{"formula": "LuPt3B", "sg": "Pm-3m", "xc": "PBE", "D_calc [g/cm3]": 16.02, "energy relative to competing phases [meV per atom]": 171, "cohesive energy [eV/atom]": 6.13, "D(E_F) [per eV per atom]": 0.45}
{"formula": "orthorhombic cesium thorate (Cs2ThO3)", "sg": "Cmc21, orthorhombic", "measured": "Cs2ThO3 (cubic): density 6.349 g/cm³ (theoretical (X-ray) density)", "xc": "r2SCAN", "D_calc [g/cm3]": 5.97, "energy relative to competing phases [meV per atom]": 49, "cohesive energy [eV/atom]": 5.28}
{"formula": "orthorhombic zinc metasilicate (ZnSiO3)", "sg": "Cmme, orthorhombic", "case": "compare: mixture", "xc": "RPBE against the same mixture", "ΔE_RPBE vs. competing-phase mixture [meV per atom]": 19}
{"formula": "CdSn3O4", "sg": "P3m1", "xc": "PBEsol", "calculated minimum vertical band gap [eV]": 0.693}
{"formula": "trigonal Mo2W2Se7Te", "sg": "P3m1, trigonal", "case": "indium incorporated on the molybdenum sublattice (In(Mo)) (next to 6 Se), 1 of 6 replaced", "xc": "PBE+D3(BJ)", "remark": "doubtful: the moment doesn't fit the electron count, so bands are partly filled on this k-mesh", "calculated energy gap between occupied and unoccupied states [eV]": 0.000}
{"formula": "PbFCl-type calcium hydride bromide", "measured": "density 3.38 g/cm³ (PbClF type, 298 K)", "xc": "r²SCAN+rVV10", "D_calc [g/cm3]": 3.47, "energy relative to competing phases [meV per atom]": -42, "cohesive energy [eV/atom]": 3.56}
{"formula": "CdZnTe2", "sg": "R3m", "xc": "HSE06@PBE", "calculated minimum vertical band gap [eV]": 1.531}
{"formula": "hexagonal InAuBa", "sg": "P63/mmc, hexagonal", "xc": "r2SCAN", "mean atomic volume [Å3/atom]": 31}
{"formula": "orthorhombic iridium monoboride (IrB)", "sg": "Cmcm, orthorhombic", "case": "spin-restricted", "xc": "r2SCAN", "ΔH_f [eV/atom]": -0.3}
{"formula": "Ce2AlB9", "sg": "Cmmm", "xc": "PBEsol", "mean hybridisation ⟨Δ_4f⟩ from −3 to 0 eV relative to E_F [meV]": 89}
{"formula": "rhombohedral V2PbO7", "sg": "R-3, rhombohedral", "xc": "r²SCAN+U", "ΔH_f [eV/atom]": -1.9}
{"formula": "monoclinic TiHfSi4", "sg": "P21/m, monoclinic", "xc": "r2SCAN", "remark": "doubtful: it includes the strain energy of another functional's geometry", "ΔH_f [eV/atom]": -0.5}
{"formula": "rhombohedral Ba2SbBr", "sg": "R-3m, rhombohedral", "xc": "r²SCAN+rVV10", "D_calc [g/cm3]": 4.76, "cohesive energy [eV/atom]": 3.98}
{"formula": "TaTiSe4", "sg": "P-6m2", "xc": "PBE+D3(BJ)", "lattice parameter along the a axis [angstrom]": 3.435, "c-axis length [angstrom]": 12.12}
{"formula": "Tl2SrHfS4", "sg": "C2/c", "xc": "r²SCAN+rVV10", "ΔH_f [eV/atom]": -1.5}
{"formula": "L12 Pd3La", "sg": "Pm-3m, cubic", "xc": "PBEsol", "ρ(300 K) [micro-ohm cm]": 7}